formula; symmetry; theory; result
TaRh3; P63/mmc; MACE-MPA-0 (machine-learned potential); "volume of the unit cell 118.1 Å³; number of atoms in the cell 8"
FH5K2MgZn; I4mm; PBEsol; volume of the conventional unit cell (20 atoms) 242.7 Å³